{"compound": "NaAgSn2Cl6", "space_group": "R3", "method": "r2SCAN+rVV10 shifted to the HSE06 gap", "refractive index at long wavelengths": 1.96, "electronic permittivity": 3.84, "refractive index at 589 nm": 2.03, "birefringence at long wavelengths": 0.038, "birefringence at 589 nm": 0.048, "Abbe number": 19}
{"compound": "RbRa2BiO5", "space_group": "Immm", "method": "r2SCAN", "field gradient Vzz (Bi) [×10²¹ V/m²]": 32.3, "field gradient's asymmetry (Bi)": 0.47, "quadrupole coupling size (Bi) [MHz]": 330, "highest NQR line (Bi) [MHz]": 54.0}
{"compound": "Sc₄Ag", "space_group": "I4/mmm", "method": "r2SCAN", "plasma frequency [eV]": 3.17, "rms Fermi velocity [×10⁵ m/s]": 3.32, "resistivity times mean free path [×10⁻¹⁶ Ω m²]": 17.5, "lowest plasma frequency [eV]": 2.51, "highest plasma frequency [eV]": 3.45, "resistivity times mean free path along best axis [×10⁻¹⁶ Ω m²]": 15.2}
{"compound": "Au₂HgGeS₄", "space_group": "Pmn2₁", "method": "MACE-MPA-0+D3(BJ) (machine-learned potential)", "volume [Å³ per atom]": 22.4}
{"compound": "Fr₂MnF₄", "space_group": "I4/mmm", "method": "r2SCAN+U", "formation energy [eV per atom]": -2.94}
{"compound": "TiO₂ (110) [P4₂/mnm]/Cs₂P₃ (111)", "method": "r2SCAN+rVV10 with HSE06 band edges", "valence offset (film less substrate) [eV]": -2.80, "conduction offset (film less substrate) [eV]": -0.81}
{"compound": "KLaZr₂O₆", "space_group": "P4/mmm", "method": "MACE-MPA-0 (machine-learned potential)", "remark": "without LO-TO splitting", "highest zone-center phonon [cm⁻¹]": 761}
{"compound": "LaCuSnSe2S", "space_group": "Cmcm", "system": "119Sn Mössbauer spectrum", "method": "r2SCAN", "isomer shift against CaSnO3 or SnO2 (Sn) [mm/s]": 3.97, "quadrupole splitting (Sn) [mm/s]": 0.36, "field gradient Vzz (Sn) [×10²¹ V/m²]": -4.08, "field gradient's asymmetry (Sn)": 0.64}